Computed values

Cu4Al2InBS8 in C2 | HSE06 | unit cell volume: 580.8 Å³ | number of atoms in the cell: 32
SrNbPO2 in P4/mmm | LAK | unit cell volume (Z = 1): 85.14 Å³
intermetallic MgHf2In in Fm-3m | PET-OMAD-S (machine-learned potential) | unit cell volume: 330.6 Å³ | number of formula units Z: 4
selenium trioxide (SeO3) in P21/c | HSE06+D3(BJ) | unit cell volume (16 atoms): 235.6 Å³